Simulation summary

At the PBEsol+DMFT at 600 K level, NaPbFe2O6 (space group Fm-3m) (double counting: following, kelvin: 600) shows a DMFT magnetic-ion character of the band-edge states (lesser of the two edge values, 0 if there is no gap or a broad band defines it) of 0.0 %.